Computed values

Calculations on VMgLiO4 [I212121] with r2SCAN, of the electrons alone, at long wavelengths yield a refractive index of 1.754 and a birefringence of 0.040.
With HSE06, we obtain for Na3RbHF3 [Pm-3m] a computed band gap of 6.07 eV.